First-principles data

Calculations on Al2PdTi3 in Cmmm with DFT (r2SCAN) yield a Ti 3d partial density of states at the Fermi level per eV per Ti atom of 0.69, a Pd 4d partial density of states at the Fermi level per eV per Pd atom of 0.22 and an Al 3p partial density of states at the Fermi level per eV per Al atom of 0.20. With DFT (r2SCAN), we obtain for Mn5Ge3 in I4/mcm a Mn 3d partial density of states at the Fermi level per eV per Mn atom of 0.50, a Ge 4s partial density of states at the Fermi level per eV per Ge atom of 0.014 and a Ge 4p partial density of states at the Fermi level per eV per Ge atom of 0.16. With DFT (r2SCAN), we obtain for Ga4Pd4Ba3 in I-43m a Ba 5d partial density of states at the Fermi level per eV per Ba atom of 0.57, a Pd 4d partial density of states at the Fermi level per eV per Pd atom of 0.18, a Ga 4s partial density of states at the Fermi level per eV per Ga atom of 0.056 and a Ga 4p partial density of states at the Fermi level per eV per Ga atom of 0.77. Calculations on CoTi3Hf3Te2 in P-62m with DFT (r2SCAN) yield a Hf 5d partial density of states at the Fermi level per eV per Hf atom of 0.55, a Ti 3d partial density of states at the Fermi level per eV per Ti atom of 1.03, a Co 3d partial density of states at the Fermi level per eV per Co atom of 0.45, a Te 5s partial density of states at the Fermi level per eV per Te atom of 0.007 and a Te 5p partial density of states at the Fermi level per eV per Te atom of 0.030. With DFT (r2SCAN), we obtain for InHf6N in R-3 a Hf 5d partial density of states at the Fermi level per eV per Hf atom of 0.86, an In 5s partial density of states at the Fermi level per eV per In atom of 0.015, an In 5p partial density of states at the Fermi level per eV per In atom of 0.15 and a N 2p partial density of states at the Fermi level per eV per N atom of 0.10. With DFT (r2SCAN), we obtain for In5S8 in F-43m an In 5s partial density of states at the Fermi level per eV per In atom of 0.001, an In 5p partial density of states at the Fermi level per eV per In atom of 0.012 and a S 3p partial density of states at the Fermi level per eV per S atom of 0.84. Calculations on AgCu4La2Ge3 in P-4m2 with DFT (r2SCAN) yield a La 5d partial density of states at the Fermi level per eV per La atom of 0.52, a La 4f partial density of states at the Fermi level per eV per La atom of 0.083, a Cu 3d partial density of states at the Fermi level per eV per Cu atom of 0.11, an Ag 4d partial density of states at the Fermi level per eV per Ag atom of 0.045, a Ge 4s partial density of states at the Fermi level per eV per Ge atom of 0.020 and a Ge 4p partial density of states at the Fermi level per eV per Ge atom of 0.35. Calculations on ZnAu2PtBa6 in R3 with DFT (r2SCAN) yield a Ba 5d partial density of states at the Fermi level per eV per Ba atom of 0.66, a Pt 5d partial density of states at the Fermi level per eV per Pt atom of 0.051, an Au 5d partial density of states at the Fermi level per eV per Au atom of 0.019 and a Zn 3d partial density of states at the Fermi level per eV per Zn atom of 0.002. Calculations on PtNiSc2C in P4/mmm with DFT (r2SCAN) yield a Sc 3d partial density of states at the Fermi level per eV per Sc atom of 0.51, a Ni 3d partial density of states at the Fermi level per eV per Ni atom of 0.72, a Pt 5d partial density of states at the Fermi level per eV per Pt atom of 0.19 and a C 2p partial density of states at the Fermi level per eV per C atom of 0.35. Calculations on rock-salt YbSe with r²SCAN+rVV10 yield an Yb 5d partial density of states at the Fermi level per eV per Yb atom of 0.036, an Yb 4f partial density of states at the Fermi level per eV per Yb atom of 0.88 and a Se 4p partial density of states at the Fermi level per eV per Se atom of 0.030. Calculations on Mg23Ce6P in Fm-3m with DFT (r2SCAN) yield a Ce 5d partial density of states at the Fermi level per eV per Ce atom of 1.19, a Ce 4f partial density of states at the Fermi level per eV per Ce atom of 0.39 and a P 3p partial density of states at the Fermi level per eV per P atom of 0.054. With DFT (r2SCAN), we obtain for Na3Mn2CrSe6 in C2/m a Mn 3d partial density of states at the Fermi level per eV per Mn atom of 0.44, a Cr 3d partial density of states at the Fermi level per eV per Cr atom of 0.14 and a Se 4p partial density of states at the Fermi level per eV per Se atom of 0.43.